Task: estimate the r2SCAN meta-GGA result for Mg2ScAu in No. 99.
Answer: formation energy -0.4 eV/atom

Task: estimate the HSE06 hybrid DFT result for Pd5Au in No. 12.
Answer: formation energy 0.0 eV/atom

Task: estimate the DFT (PBEsol) result for LaPd2Ga in No. 166.
Answer: formation energy -0.8 eV/atom

Task: estimate the DFT (PBEsol) result for ordered Hg0.25Mg0.75S0.5Se0.5 in No. 25.
Answer: formation energy -1.0 eV/atom

Q: What does r2SCAN+U+rVV10 give for NaFeBr4 in No. 19?
A: The formation energy is -1.0 eV/atom.

Q: What does PET-OMat-S (machine-learned potential) give for Sc5Co4Cu in P4/mmm?
A: The formation energy is -0.4 eV/atom.

Task: estimate the r2SCAN meta-GGA result for Ni8PtAs2 in No. 8.
Answer: formation energy -0.1 eV/atom

Q: What does r2SCAN meta-GGA give for La3ZrN4 in No. 65?
A: The formation energy is -1.6 eV/atom.

Q: What does r2SCAN meta-GGA give for CrSbF6 in No. 148?
A: The formation energy is -2.7 eV/atom.

Q: What does r2SCAN+U+rVV10 give for Na2BaMnI6 in No. 146?
A: The formation energy is -1.4 eV/atom.

Task: estimate the DFT (PBEsol) result for PbSnZnSe3 in No. 156.
Answer: formation energy -0.4 eV/atom

Task: estimate the r2SCAN meta-GGA result for ZrGa3Al2 in No. 65.
Answer: formation energy -0.2 eV/atom

Task: estimate the r2SCAN meta-GGA result for Sc2CoIn8 in P4/mmm.
Answer: formation energy -0.3 eV/atom

Q: What does r2SCAN meta-GGA give for Na(O2)4 in No. 166?
A: The formation energy is -0.3 eV/atom.

Task: estimate the r2SCAN meta-GGA result for CrRe2Se4 in No. 1.
Answer: formation energy -0.5 eV/atom

Q: What does rSCAN give for In5P3S3 in No. 25 (remark: doubtful: it includes the strain energy of another functional's geometry)?
A: The formation energy is -0.5 eV/atom.

Task: estimate the r2SCAN+rVV10 result for Cs4CaCl6 in R-3c.
Answer: formation energy -2.5 eV/atom

Q: What does r2SCAN meta-GGA give for ordered CuBSe0.5S1.5 in No. 5?
A: The formation energy is -0.4 eV/atom.

Task: estimate the r2SCAN meta-GGA result for In2BiTe in No. 166.
Answer: formation energy -0.2 eV/atom

Task: estimate the PET-OMat-S+D3(BJ) (machine-learned potential) result for Hg3Al3S3I2Br in No. 157.
Answer: formation energy -0.8 eV/atom

Task: estimate the r2SCAN+rVV10 result for TaNb2Mo3 in No. 65.
Answer: formation energy -0.1 eV/atom

Q: What does r2SCAN meta-GGA give for ordered Ta0.75Nb0.25Fe2 in No. 160?
A: The formation energy is -0.1 eV/atom.

Task: estimate the r2SCAN meta-GGA result for Mg2MoRu in No. 99.
Answer: formation energy 0.0 eV/atom

Task: estimate the r2SCAN+rVV10 result for BaCaAu4Bi2 in R-3m.
Answer: formation energy -0.5 eV/atom